Simulation summary

Calculations on orthorhombic SnHfO4 (P2_12_12) with MACE-MPA-0+D3(BJ) (machine-learned potential) yield a conventional cell volume (Z = 2) of 145.9 Å³.

Calculations on tetragonal CuO (P4_2/mmc) with DFT-PBE yield a conventional cell volume of 44.77 Å³, a number of formula units Z of 2 and a volume per atom of 11.19 Å³.

Calculations on monoclinic Ga2CaBa2P4 (C2/m) with r2SCAN+rVV10 yield a conventional cell volume (18 atoms) of 445.0 Å³.

With DFT (r2SCAN), we obtain for orthorhombic Pd8Mn2Te (Immm) a conventional cell volume of 357.1 Å³ and a number of formula units Z of 2.

Calculations on Sc2Sb3Te3Br9 (P31m) with r2SCAN+rVV10 yield a conventional cell volume of 555.2 Å³ and a number of atoms in the cell of 17.

With DFT (r2SCAN), we obtain for hexagonal ZnNi4Y (P6_222) a conventional cell volume (Z = 3) of 246.6 Å³ and a volume per atom of 13.70 Å³.

Calculations on tetragonal Cd4TeSe2S (P-42m) with Stillinger-Weber (force field) yield a conventional cell volume (8 atoms) of 227.4 Å³.

With MS0, we obtain for tetragonal In3BP4 (P-4m2) a conventional cell volume (Z = 1) of 174.4 Å³.

With r2SCAN+D3(BJ)-ATM, we obtain for Ag8In (I4/mmm) a conventional cell volume of 315.1 Å³ and a number of formula units Z of 2.

Calculations on B2 RuZr with DFT (r2SCAN) yield a conventional cell volume (Z = 1) of 34.63 Å³.

Calculations on orthorhombic ordered SnS0.5Se0.5 (Amm2) with rVV10 yield a conventional cell volume (8 atoms) of 214.5 Å³.

Calculations on MgAl2HfN4 (P2/m) with hybrid DFT (HSE06) yield a conventional cell volume (8 atoms) of 76.55 Å³.

Calculations on tetragonal Pb2AcNaSe4 (I-4m2) with DFT (r2SCAN) yield a conventional cell volume (Z = 2) of 477.0 Å³.

Calculations on orthorhombic ZrGe2SiO8 (Pmmm) with PW91 yield a conventional cell volume of 124.4 Å³ and a number of atoms in the cell of 12.

Calculations on cubic TaS2 (Pa-3) with DFT (LDA) yield a conventional cell volume of 210.6 Å³ and a number of atoms in the cell of 12.

Calculations on orthoferrite SmFeO3 (Pnma) with DFT (r2SCAN) yield a conventional cell volume of 232.4 Å³ and a number of formula units Z of 4.

Calculations on trigonal TiZr2N3 (P-3m1) with DFT-PBEsol yield a conventional cell volume (Z = 1) of 65.81 Å³.

Calculations on tetragonal Zn8Au5Pd (I-4) with DFT (r2SCAN) yield a conventional cell volume of 452.2 Å³ and a number of formula units Z of 2.

With DFT (r2SCAN), we obtain for monoclinic Au4BaGe2 (C2/m) a conventional cell volume (14 atoms) of 317.0 Å³ and a volume per atom of 22.64 Å³.

With optB88-vdW, we obtain for tetragonal GaInAsSb (P4/mmm) a conventional cell volume of 100.2 Å³ and a number of formula units Z of 1.

With r2SCAN+rVV10, we obtain for Ga3CrTe6 (P21/m) a conventional cell volume of 581.2 Å³ and a number of atoms in the cell of 20.

With r2SCAN+rVV10, we obtain for NaSrZr2Zn6 (R3m) a conventional cell volume (hexagonal axes) of 664.5 Å³, a number of formula units Z of 3 and a volume per atom of 22.15 Å³.

Calculations on orthorhombic PaLiCsSe3 (Cmcm) with r2SCAN+rVV10 yield a conventional cell volume of 727.2 Å³, a number of atoms in the cell of 24 and a volume per atom of 30.30 Å³.

With r2SCAN+rVV10, we obtain for monoclinic MgB2F8 (C2/m) a conventional cell volume of 238.5 Å³ and a number of formula units Z of 2.

Calculations on chalcopyrite ZnSiP2 (I-42d) with PET-MAD-S 1.6 (machine-learned potential) yield a conventional cell volume of 303.1 Å³ and a number of atoms in the cell of 16.

With r2SCAN+rVV10, we obtain for monoclinic YYbI5 (C2/m) a conventional cell volume (Z = 4) of 1074 Å³.

With r2SCAN+rVV10, we obtain for rhombohedral ArSe2 (R-3) a conventional cell volume (hexagonal axes, Z = 9) of 1098 Å³.

Calculations on tetragonal HfInPd2 (P4/mmm) with DFT (r2SCAN) yield a conventional cell volume (4 atoms) of 72.42 Å³.

With DFT (r2SCAN), we obtain for β-pyrochlore Os2RbO6 a conventional cell volume of 1034 Å³ and a number of formula units Z of 8.

Calculations on B1 YN with PET-MAD-S 1.6 (machine-learned potential) yield a conventional cell volume of 118.2 Å³ and a number of atoms in the cell of 8.

Calculations on PtS2O7 (Pnc2) with r2SCAN+rVV10 yield a conventional cell volume of 334.4 Å³ and a number of formula units Z of 2.

With DFT (r2SCAN), we obtain for LiCN (Pmmn) a conventional cell volume of 70.04 Å³ and a number of atoms in the cell of 6.